compound	space group	functional	result
Cs2Sb2STe3	P1	r2SCAN	unit-cell volume 361.9 Å³; number of formula units Z 1; volume per atom 45.23 Å³
Ni₄BiP₃Te₄	P3m1, No. 156	rVV10	unit-cell volume 253.4 Å³; number of atoms in the cell 12
SiSn	R-3m	PET-OMat-S (machine-learned potential)	unit cell volume (hexagonal axes, 12 atoms) 331.2 Å³
Zr2CO	P4/mmm	r2SCAN	unit cell volume 50.00 Å³; number of formula units Z 1
InAl₄GaN₆	P3m1, No. 156	PET-OMat-S (machine-learned potential)	conventional cell volume (Z = 1) 139.8 Å³
pyrope (Mg₃Al₂Si₃O₁₂)	-	rev-vdW-DF2	unit cell volume 1526 Å³; number of formula units Z 8; volume per atom 9.540 Å³
Ca₂Rh₃Zn	R-3m, No. 166	rVV10	conventional cell volume (hexagonal axes) 331.6 Å³; number of formula units Z 3
CsMg₃ZnPAs₂	Pmm2, No. 25	r2SCAN	unit-cell volume (8 atoms) 202.3 Å³
Ti₂IrSi₂	C2/m, No. 12	r2SCAN	cell volume V (20 atoms) 298.4 Å³
MnCoNi6	P4/mmm	PBE	unit-cell volume 89.54 Å³; number of formula units Z 1; volume per atom 11.19 Å³
K₂SnH₆	Fm-3m, No. 225	r2SCAN	unit cell volume 554.7 Å³; number of formula units Z 4; volume per atom 15.41 Å³
K2NaGeOF5	I4mm	PBEsol	unit cell volume 280.5 Å³; number of formula units Z 2; volume per atom 14.03 Å³
SiP₂O₆F₂	P-3, No. 147	r2SCAN+D3(BJ)	cell volume V 122.9 Å³; number of formula units Z 1
SrMg₃Ag₂	P6/mmm, No. 191	r2SCAN	cell volume V 434.7 Å³; number of atoms in the cell 18
(CNCl)₂(C₂Cl₄)	C2/m, No. 12	r2SCAN+D4	unit cell volume (Z = 2) 602.2 Å³
B₆P	R-3m, No. 166	PBEsol	cell volume (hexagonal axes, Z = 6) 363.6 Å³